DFT results

Q: What does DFT (PBEsol) give for the trigonal Hf2TaC2N (11-20) surface (#156) (4.8 Å film)?
A: The average DOS within approximately ±0.2 eV of the Fermi level is 0.495 states/eV per atom.

Q: What does r²SCAN+rVV10 give for triclinic C24H26N2O14Zn2 (#2)?
A: The rigidity modulus is 9.2 GPa, the Young's modulus of elasticity is 24.7 GPa, the lateral contraction ratio ν is 0.34, the density is 1.85 g/cm^3, the K is 22.2 GPa and the elastic anisotropy (universal index) is 5.9.

Q: What does r2SCAN meta-GGA give for cubic Ba2MgSbO6 (#225)?
A: The imaginary part of the dielectric constant due to interband transitions at 0.5 eV is 6.8, the imaginary part of the dielectric constant due to interband transitions at 0.75 eV is 3.5, the imaginary part of the dielectric constant due to interband transitions at 1 eV is 1.2, the imaginary part of the dielectric constant due to interband transitions at 1.25 eV is 2.0, the imaginary part of the dielectric constant due to interband transitions at 1.5 eV is 1.1 and the imaginary part of the dielectric constant due to interband transitions at 2 eV is 0.14.

Task: estimate the r2SCAN meta-GGA result for triclinic Ca10AlTi8TaSi10O50 (#2).
Answer: electron band mass 2.10 m₀

Task: estimate the r2SCAN meta-GGA result for orthorhombic YCu2Zn5 (#71).
Answer: imaginary part of the dielectric constant due to interband transitions at 0.5 eV 97, imaginary part of the dielectric constant due to interband transitions at 0.75 eV 59, imaginary part of the dielectric constant due to interband transitions at 1 eV 40, imaginary part of the dielectric constant due to interband transitions at 1.25 eV 29, imaginary part of the dielectric constant due to interband transitions at 1.5 eV 18 and imaginary part of the dielectric constant due to interband transitions at 2 eV 11

Q: What does r²SCAN+rVV10 give for monoclinic CoTa2S6 (#12)?
A: The net magnetization is 0.00 μB per atom.

Task: estimate the r²SCAN+U result for CsFe2F6 (C2/m).
Answer: net magnetization 0.00 μB per atom

Task: estimate the DFT (PBEsol) result for cubic scandium orthoaluminate (ScAlO3) (#221).
Answer: ⟨ε_∞⟩ 6.565, n_avg (long-wavelength limit, mean over directions) 2.562 and refractive index difference n_e − n_o 0.000